Simulation summary

formula, symmetry, theory, result
monoclinic SnSSe, C2/m, PET-OMat-S+D3(BJ) (machine-learned potential), cell volume V 291.6 Å³; number of atoms in the cell 12; volume per atom 24.30 Å³
tetragonal Cs2RbHgH5, I4/mcm, DFT-r2SCAN, cell volume 863.6 Å³; number of atoms in the cell 36
tetragonal Ag4Cu, P4/nmm, PET-MAD-S 1.6 (machine-learned potential), conventional cell volume 162.2 Å³; number of formula units Z 2
monoclinic Rb3MgAu10, P2/m, DFT-r2SCAN, conventional cell volume (14 atoms) 336.0 Å³
trigonal PtSeS, P3m1, DFT-r2SCAN, unit cell volume 64.74 Å³; number of formula units Z 1; volume per atom 21.58 Å³
orthorhombic GdRu2Fe2Ge2, Pnnm, PBE+U, conventional cell volume (14 atoms) 218.3 Å³; volume per atom 15.59 Å³
monoclinic NiCo2Se4, -, DFT-r2SCAN, volume of the unit cell (14 atoms) 228.7 Å³; volume per atom 16.34 Å³
monoclinic KNaH2Te2, Pm, DFT-PBE, volume of the conventional unit cell 174.3 Å³; number of formula units Z 1; volume per atom 29.04 Å³
L10 NiPt, P4/mmm, MEAM (force field), cell volume V (Z = 1) 25.99 Å³
monoclinic ordered Mn2Ga0.5Al2.5, C2/m, DFT-r2SCAN, volume of the unit cell 302.6 Å³; number of atoms in the cell 20
rhombohedral ReSSe, R3m, optB88-vdW, "unit cell volume (hexagonal axes, Z = 3) 174.2 Å³"
hexagonal LuYIr6C4, P6/mmm, SevenNet-l3i5 (machine-learned potential), unit cell volume (12 atoms) 155.9 Å³
hexagonal Nb4VSe8, P6_3/mmc, PET-OMat-S (machine-learned potential), unit cell volume (Z = 2) 542.8 Å³
tetragonal Cd2ZnS2Te, I-4m2, Stillinger-Weber (force field), unit cell volume (Z = 2) 307.0 Å³
hexagonal zinc telluride (ZnTe), P6_3mc, PBEsol+D3, unit cell volume (12 atoms) 338.9 Å³
BaPtZn2Si, I4mm, DFT-r2SCAN, unit cell volume (Z = 2) 206.0 Å³
chalcopyrite-type zinc tin antimonide, -, DFT-PBEsol, volume of the unit cell 497.2 Å³; number of formula units Z 4; volume per atom 31.07 Å³
trigonal SnCd3Zn2O6, P3m1, DFT-PBE, volume of the unit cell 380.5 Å³; number of atoms in the cell 24; volume per atom 15.85 Å³
orthorhombic LaAuZn2Si, Imm2, PET-OMat-S (machine-learned potential), unit cell volume (10 atoms) 196.9 Å³
rhombohedral MgPb3S4, R-3m, DFT-r2SCAN, "unit cell volume (hexagonal axes, 24 atoms) 584.6 Å³"
tetragonal ScZnGaC2, P-4m2, DFT-PBEsol, unit cell volume 68.43 Å³; number of formula units Z 1
cubic KRbAgAlF6, F-43m, DFT (LDA), volume of the unit cell 564.6 Å³; number of formula units Z 4
rhombohedral alane (AlH3), R-3c, PET-OMAD-S+D3(BJ) (machine-learned potential), cell volume (hexagonal axes) 183.5 Å³; number of atoms in the cell 24
CuGe2SeTe2, Imm2, PET-OMat-S (machine-learned potential), cell volume V (12 atoms) 311.2 Å³